{"formula": "La2AgSi2", "sg": "C2/m", "xc": "DFT (r2SCAN)", "elastic constant C44 [GPa]": 49.6, "elastic constant C55 [GPa]": 36.9, "elastic constant C66 [GPa]": 42.6, "elastic constant C15 [GPa]": -9.6, "elastic constant C25 [GPa]": -0.9, "elastic constant C35 [GPa]": -15.7}
{"formula": "c-BN(110) covered by YIr", "xc": "r2SCAN with HSE06 band edges", "remark": "this method failed its lab check", "n-SBH [eV]": 2.18, "p-SBH [eV]": 3.60}
{"formula": "AlB2N3", "sg": "Cm", "xc": "RS-DDH", "calculated direct gap E_g,dir [eV]": 4.994}
{"formula": "Gd2WO6", "sg": "P2/c", "xc": "DFT (r2SCAN)", "phonon free energy F_ph(50 K) [meV atom⁻¹]": 65, "phonon free energy F_ph(100 K) [meV atom⁻¹]": 63, "phonon free energy F_ph(200 K) [meV atom⁻¹]": 53, "phonon free energy F_ph(298 K) [meV atom⁻¹]": 35, "phonon free energy F_ph(600 K) [meV atom⁻¹]": -56, "phonon free energy F_ph(1000 K) [meV atom⁻¹]": -231}
{"formula": "Rb2MnU2Se6", "sg": "C2/m", "xc": "r2SCAN+rVV10", "density of states at the Fermi level with spin-orbit coupling [per eV per atom]": 0.23}
{"formula": "Tl2BiU3O12", "sg": "R-3m", "xc": "r2SCAN shifted to the HSE06 gap", "long-wavelength limit of the optical refractive index n_∞": 2.24, "electronic part of the relative permittivity (ε_el)": 5.01, "n at 589 nm": 3.02, "long-wavelength Δn": 0.237, "birefringence at a wavelength of 589 nm": 1.559, "direct optical absorption onset E_onset at 1 μm⁻¹ [eV]": 2.04}
{"formula": "WBrCl3", "sg": "P-1", "xc": "r2SCAN+U+rVV10", "one-dimensional rms displacement of W atoms at 0 K [Å]": 0.036, "one-dimensional rms displacement of Br atoms at 0 K [Å]": 0.048, "one-dimensional rms displacement of Cl atoms at 0 K [Å]": 0.061}
{"formula": "Cs2NaCoH6", "sg": "P-3m1", "xc": "DFT (r2SCAN)", "m_e* in the ab plane [m_e]": 1.1, "electron effective mass along the c axis [m_e]": 1.2}
{"formula": "C10H12P2", "sg": "P-1", "xc": "MS-PBEl", "remark": "doubtful: it includes the strain energy of another functional's geometry", "formation energy [eV per atom]": -0.04}
{"formula": "D019 Ti3In", "case": "substitutional bismuth impurity at the indium site (BiIn), sublattice concentration 1/6", "xc": "DFT (PBEsol)", "ΔE_sub [eV]": -0.04}
{"formula": "Nb2MnH2", "sg": "P-3", "case": "non-spin-polarized", "xc": "r2SCAN+rVV10", "average volume per atom [Å³/atom]": 10.1}
{"formula": "Sc2PbHfO6", "sg": "R3", "xc": "DFT (r2SCAN)", "ε(0)": 25.6}
{"formula": "potassium tetrafluoroargentate(III) (KAgF4)", "sg": "Cmcm", "case": "start: r²SCAN", "xc": "G0W0@r2SCAN", "minimum direct G0W0 band gap (r2SCAN starting point) [eV]": 6.52, "direct QP gap minus fundamental QP gap (G_0W_0 from r2SCAN) [eV]": 0.02}
{"formula": "PtPdAgIn", "sg": "Cmm2", "xc": "DFT (r2SCAN)", "near-Fermi-level density of states (DOS, window half-width ≈ 0.4 eV) [states/eV per atom]": 0.287, "frequency of the highest optical mode at Γ in the computed cell [1/cm]": 186.1}
{"formula": "Na3Dy2BiTe6", "sg": "C2/m", "xc": "r2SCAN+rVV10", "remark": "4f levels left out", "energy above the ground-state hull [meV atom⁻¹]": 5, "volumetric mass density [g/cc]": 6.02, "formation energy with SOC [eV per atom]": -1.225}
{"formula": "Rb2CeNp2S6", "sg": "C2/m", "xc": "r2SCAN+rVV10", "average volume per atom [Å³/atom]": 30.6}